Calculated properties

Au1 Mg2 Sr1 (Cmcm, No. 63)
functional: MACE-MPA-0 (machine-learned potential)
unit cell volume: 426.7 Å³
number of atoms in the cell: 16
volume per atom: 26.67 Å³

Ca5Lu3Ni4 (Pmm2)
functional: r2SCAN meta-GGA
unit cell volume (Z = 1): 322.2 Å³

Pd12 Sn3 V1 (P4/mmm, No. 123)
functional: r2SCAN meta-GGA
cell volume (Z = 1): 250.6 Å³

Ba3 Se9 Ta2 (P21/c, No. 14)
functional: AM05
unit cell volume: 1586 Å³
number of formula units Z: 4

Mn1 P2 Rb2 S6 (P21/c, No. 14)
functional: GGA-PBEsol
cell volume (Z = 2): 552.9 Å³

As1 B6 N3 P2 (P31m, No. 157)
functional: GFN1-xTB (tight binding)
volume of the unit cell (12 atoms): 110.7 Å³
volume per atom: 9.228 Å³

As2 Ga5 N1 P2 (R3m, No. 160)
functional: GGA-PBEsol
unit cell volume (hexagonal axes, Z = 3): 578.8 Å³

TaSi5C6 (P3m1)
functional: GGA-PBEsol
unit-cell volume: 131.6 Å³
number of formula units Z: 1

delta-Pd2Al3 (P-3m1)
functional: SevenNet-0 (machine-learned potential)
cell volume V (5 atoms): 81.32 Å³

nickel (Ni) (Fm-3m, No. 225)
functional: r2SCAN meta-GGA
unit cell volume (4 atoms): 42.08 Å³

Cu2 S1 Se1 (P-6m2, No. 187)
functional: GGA-PBEsol
volume of the conventional unit cell: 215.3 Å³
number of formula units Z: 3

Cs1 Li1 Te1 (Pmma, No. 51)
functional: r2SCAN+rVV10
volume of the conventional unit cell: 242.2 Å³
number of atoms in the cell: 6

Br2 Fe2 O5 Sr3 (I4/mmm, No. 139)
functional: r2SCAN+U+rVV10
cell volume: 396.7 Å³
number of formula units Z: 2

SnPb2SiGe4 (Amm2)
functional: GGA-PBE
conventional cell volume: 470.6 Å³
number of formula units Z: 2

Mo3 S4 Se4 W1 (P1, No. 1)
functional: rVV10
conventional cell volume: 239.1 Å³
number of formula units Z: 1

As2 Ga1 In2 P1 (I-4m2, No. 119)
functional: PBE+D3(BJ)
cell volume V (12 atoms): 307.4 Å³
volume per atom: 25.62 Å³

U3Si (I4/mcm)
functional: MACE-MPA-0 (machine-learned potential)
cell volume V: 302.9 Å³
number of formula units Z: 4
volume per atom: 18.93 Å³

Ge1 Ti3 (I-4, No. 82)
functional: r2SCAN meta-GGA
unit cell volume: 535.7 Å³
number of formula units Z: 8

Ba2 Co1 Ir3 O12 (C2/m, No. 12)
functional: r2SCAN+U
cell volume V: 481.3 Å³
number of formula units Z: 2
volume per atom: 13.37 Å³

Au5 Ta1 (C2/m, No. 12)
functional: HISS+SOC
unit cell volume: 207.5 Å³
number of atoms in the cell: 12

Ba4 Cl1 F1 N4 (C2, No. 5)
functional: GGA-PBEsol
conventional cell volume (20 atoms): 425.9 Å³

In3Al2GaSb6 (P31m)
functional: HSE06 hybrid DFT
cell volume: 384.5 Å³
number of atoms in the cell: 12

B4 Li2 V1 (R-3m, No. 166)
functional: r2SCAN meta-GGA
conventional cell volume (hexagonal axes): 212.5 Å³
number of formula units Z: 3
volume per atom: 10.12 Å³

B3 C3 N2 (P-6m2, No. 187)
functional: r2SCAN meta-GGA
volume of the conventional unit cell (16 atoms): 156.3 Å³